When GdMg₁₁FeSi₁₁O₃₆ (P1) is calculated with DFT (r2SCAN) (remark: the magnetic order is undecided), the net moment per formula unit is 2.00 μB.

When Ti₄CuAl₈ (Cmmm) is calculated with DFT (r2SCAN), the magnetic moment is 0.00 μB per formula unit.

When C₁₆H₂₂N₄NiO₁₀S₂ (P1̄) is calculated with r2SCAN+rVV10, the net magnetic moment per f.u. is 2.00 μB.

When Np₂Pd₂In (P4/mbm) is calculated with MGGAC (remark: not the ground state), the net magnetic moment is 7.56 μB/formula unit.

We ran PBE+U on EuNbF₇ (P2₁/m) (remark: another spin order may be lower) and found that its magnetic moment is 7.00 μB/formula unit.

We ran PBE+U on CoV₂O₄ (I4₁/amd) and found that its magnetic moment per formula unit is 0.00 μB.

We ran r2SCAN+rVV10 on MgAgBi (Pnma) and found that its total spin moment per formula unit is 0.00 μB.

When Co₂InAg₃Cu₄ (Amm2) is calculated with DFT (r2SCAN) (remark: another spin order may be lower), the total magnetic moment is 3.60 μB per formula unit.

When Cu₂CoSe₃ (P6̄m2) is calculated with AM05 (remark: another spin order may be lower), the magnetic moment is 1.89 μB per formula unit.

When EuPtAlGe2 (Imm2) is calculated with optB86b-vdW+U (remark: another spin order may be lower), the total magnetic moment is 6.99 μB per formula unit.

When Ba2MnS3 (Pnma) is calculated with DFT (r2SCAN) (remark: not the ground state), the magnetic moment per formula unit is 5.00 μB.

When CsNpVI₆ (P312) is calculated with r2SCAN+U+rVV10, the net moment per formula unit is 1.00 μB.

We ran r2SCAN+rVV10 on Li₁₂Cu₁₀Te₁₁ (P1) and found that its magnetic moment is 0.00 μB/formula unit.

We ran DFT (r2SCAN) on La₂TiN₃ (Cmcm) and found that its magnetic moment is 0.00 μB/formula unit.

We ran N12-SX on MnSnF₆ (P1̄) (remark: not the ground state) and found that its total magnetic moment is 5.00 μB per formula unit.

We ran hybrid DFT (HSE06) on CrNbN₂ (P4/mmm) (remark: another spin order may be lower) and found that its magnetic moment is 2.59 μB per formula unit.